Simulation summary

Experiment gives undoped Ag2ZnGeS4 (tetragonal, I-42m) a band gap of 2.5 eV.
Q: What does BLYP give for Hg substituting for Zn in Ag2ZnGeS4 (Pmn21) (1 in 4)?
A: The calculated largest Eg near the Fermi energy is 0.673 eV and the calculated energy separation between the highest filled and lowest empty states is 0.673 eV.

Task: estimate the r²SCAN result for Na₂ReO₃ (P6₃/mcm, no. 193).
Answer: energy above the ground-state hull 0.0 meV/atom, atomization energy per atom 4.88 eV/atom, crystallographic density Dx 5.76 g/cc and formation enthalpy with spin-orbit coupling -1.834 eV/atom

Task: estimate the r²SCAN result for LaPtIn6 (P4/mmm).
Answer: ⟨q_Bader⟩(La) 1.45 e, ⟨q_Bader⟩(Pt) -1.33 e and ⟨q_Bader⟩(In) -0.02 e

Q: What does HSE give for Pd₅Sb₂Se₂ (C2/m, no. 12)?
A: The calculated Eg^SOC is 0.00 eV.